| crystal | space group | case | method | remark | result | measured |
|---|---|---|---|---|---|---|
| Fe₆GeB₂ | #71 | - | r2SCAN meta-GGA | - | resistivity times mean free path along worst axis 15.9 ×10⁻¹⁶ Ω m²; spin polarisation of current 65 % | - |
| silver gold telluride Ag₁₁Au₅Te₈ | #5 | - | r2SCAN+rVV10 | - | volume 23.4 Å³ per atom | - |
| In2AlPSb2 | I-4m2 | (100) surface, 8.8 Å film | DFT (PBEsol) | - | surface electron affinity 3.99 eV | - |
| orthorhombic LaGaO₃ | - | - | DD-RSH-CAM with spin-orbit coupling | - | calculated excess of the least direct gap over the band gap by DD-RSH-CAM 0.06 eV | - |
| Pb(001) deposited on LaAlO₃(10−10) | - | - | r2SCAN+rVV10 with HSE06 band edges | - | electron barrier 1.53 eV | - |
| K3NbSe4 | Pnma | F on Se's site, site 8d at 0.17 0.57 0.95, in the growth that favours it most | r2SCAN+rVV10 with HSE06 band edges | further charges may be stable | formation energy with Fermi level at valence band top (charge +1) -0.49 eV; formation energy with Fermi level at valence band top (charge 0) 1.12 eV | - |
| mercury beryllium sulfide HgBeS₂ | #33 | (1 0 0) surface, terminated by S over Hg | r2SCAN meta-GGA | - | outer atoms move out from slab middle (S) 0.08 Å | - |
| rock-salt BaPo | - | - | r2SCAN+rVV10 | - | energy above hull 0.0 meV/atom; cohesive energy 4.20 eV/atom; density 6.30 g/cm³; formation energy with spin-orbit coupling -1.765 eV/atom | density = 6.3 g/cm³ (halite type) |
| Nb₂W₂S₅Se₃ | #1 | chlorine at the selenium position (Cl_Se) (site 1 of 3), 1 in 6 | r2SCAN+rVV10 | - | lattice constant a 3.291 Å; lattice constant b 5.701 Å; lattice constant c 12.79 Å; mean distance from the doped site to its 3 nearest neighbours 2.486 Å; change in volume per atom -2.287 % | - |
| calcium manganese bromide CaMn₅Br₁₂ | #12 | - | r2SCAN+U+rVV10 | - | calculated band gap 3.62 eV | - |
| Sc3In5 | Cmmm | - | r2SCAN meta-GGA | - | bulk modulus 69 GPa | - |
| bismuth ruthenium oxide BiRuO₄ | #7 | at 300 K | r2SCAN meta-GGA | - | frequency below which heat is carried (50%) 49 cm-1; frequency below which heat is carried (90%) 256 cm-1 | - |